Simulation summary

[r²SCAN+rVV10] Pt2SnO6 (C2/m): elastic constant C44 = 69.3 GPa, elastic constant C55 = 86.2 GPa, elastic constant C66 = 86.6 GPa, elastic constant C15 = 78.9 GPa, elastic constant C25 = 28.3 GPa, elastic constant C35 = 76.3 GPa
[r2SCAN] La3SbO7 (P-1): elastic constant C11 = 232 GPa, elastic constant C12 = 100 GPa, elastic constant C13 = 108 GPa, elastic constant C22 = 207 GPa, elastic constant C23 = 93.0 GPa, elastic constant C33 = 244 GPa
[r2SCAN] FeGe₂ (P4₂/mnm): elastic constant C11 = 159 GPa, elastic constant C12 = 125 GPa, elastic constant C13 = 37.3 GPa, elastic constant C33 = 185 GPa, elastic constant C44 = 75.5 GPa, elastic constant C66 = 174 GPa
[r2SCAN] Nb₃Sb₂V₃ (Pmm2): elastic constant C44 = 54.8 GPa, elastic constant C55 = 75.0 GPa, elastic constant C66 = 70.7 GPa
[r2SCAN] GePSc₄Se₂ (P2/m): elastic constant C44 = 69.9 GPa, elastic constant C55 = 69.7 GPa, elastic constant C66 = 59.7 GPa, elastic constant C15 = -15.6 GPa, elastic constant C25 = 15.4 GPa, elastic constant C35 = -0.1 GPa
[r²SCAN+U and HSE06] Sr2CoSi2O7 (P-421m): elastic constant C11 = 155 GPa, elastic constant C12 = 83.3 GPa, elastic constant C13 = 61.6 GPa, elastic constant C33 = 149 GPa, elastic constant C44 = 40.6 GPa, elastic constant C66 = 51.6 GPa
[r²SCAN+rVV10] C₈H₁₆CuN₈Pt (P1̄): elastic constant C24 = -1.5 GPa, elastic constant C25 = -1.3 GPa, elastic constant C26 = 1.5 GPa, elastic constant C34 = 4.0 GPa, elastic constant C35 = 5.5 GPa, elastic constant C36 = 2.5 GPa
[r2SCAN] Ni₇Zr₂ (C2/m): elastic constant C11 = 326 GPa, elastic constant C12 = 153 GPa, elastic constant C13 = 117 GPa, elastic constant C22 = 318 GPa, elastic constant C23 = 124 GPa, elastic constant C33 = 343 GPa
[r²SCAN+rVV10] La5SnSe4 (I4/m): elastic constant C16 = 25.8 GPa
[r2SCAN] NaCl-type STm: elastic constant C11 = 274 GPa, elastic constant C12 = 30.3 GPa, elastic constant C44 = 26.2 GPa
[r²SCAN+rVV10] InS₃Y (Ama2) (remark: elastically unstable): elastic constant C11 = 88.0 GPa, elastic constant C12 = 15.7 GPa, elastic constant C13 = 26.1 GPa, elastic constant C22 = 21.8 GPa, elastic constant C23 = 8.8 GPa, elastic constant C33 = 79.5 GPa
[r2SCAN] B33 NiZr (Cmcm): elastic constant C11 = 197 GPa, elastic constant C12 = 102 GPa, elastic constant C13 = 131 GPa, elastic constant C22 = 210 GPa, elastic constant C23 = 123 GPa, elastic constant C33 = 213 GPa
[r2SCAN] N₆TiY₅ (C2/m): elastic constant C11 = 362 GPa, elastic constant C12 = 93.4 GPa, elastic constant C13 = 90.6 GPa, elastic constant C22 = 361 GPa, elastic constant C23 = 92.0 GPa, elastic constant C33 = 365 GPa
[r2SCAN] AlCu₄Zn (C2/m): elastic constant C44 = 107 GPa, elastic constant C55 = 55.9 GPa, elastic constant C66 = 106 GPa, elastic constant C15 = 3.0 GPa, elastic constant C25 = -1.5 GPa, elastic constant C35 = 0.7 GPa
[r²SCAN+U] CaCrF5 (C2/c): elastic constant C11 = 194 GPa, elastic constant C12 = 19.2 GPa, elastic constant C13 = 61.5 GPa, elastic constant C22 = 148 GPa, elastic constant C23 = 50.9 GPa, elastic constant C33 = 132 GPa
[r²SCAN+U] Cu₃Mn₄O₁₂Sr (Im3̄): elastic constant C11 = 416 GPa, elastic constant C12 = 111 GPa, elastic constant C44 = 116 GPa